First-principles data

compound & space group & case & theory & remark & result \\
\hline
LiCaLaS$_3$ & Pnma & - & r²SCAN shifted to the HSE06 gap & - & n$_∞$ 2.34; high-frequency dielectric constant 5.46; real part of the complex refractive index at 589 nm 2.46; static electronic birefringence 0.045; birefringence at a wavelength of 589 nm 0.066; Abbe number V$_d$ 13 \\
PdCo$_3$SiGe$_3$ & Cm & (010)-oriented surface, 3.6 Å slab & HSE12s & - & computed E$_{gap}$ 0.00 eV \\
Ba6Ru3O12Cl2 & P-3m1 & - & HSE06 & - & computed direct band gap 1.85 eV \\
YSeI & Pmmn & in the unit cell of YSI & HSE06+D3 & - & mean nearest-neighbour (NN) spacing 2.819 Å; avg. NN distance at the Se site (4 neighbors) 2.789 Å \\
LaYIn & P6$_3$/mmc & - & r2SCAN & - & La-site V$_{zz}$ 7.65 ×10²¹ V/m²; lanthanum electric field gradient (EFG) asymmetry parameter 0.00; size of the La NMR quadrupolar coupling C$_Q$ 38.1 MHz; highest nuclear quadrupole resonance frequency of lanthanum 8.16 MHz; Y-site V$_{zz}$ 1.59 ×10²¹ V/m²; yttrium electric field gradient (EFG) asymmetry parameter 0.00 \\
Sr$_6$GaN$_5$ & P6$_3$/mcm & - & HSE06 with spin–orbit coupling & - & intrinsic Seebeck coefficient at 900 K with DOS scattering -636 uV/K \\
hexagonal SrNiO3 & P63/mmc & (30-31) surface, no spin & r²SCAN+U & may be polar & γ$_{surf}$ 1.14 J/m2 \\
SrCaZnAl & F-43m & - & r2SCAN & - & real permittivity ε′ at 633 nm -1.6; optical dielectric constant (imaginary part, 633 nm) 17 \\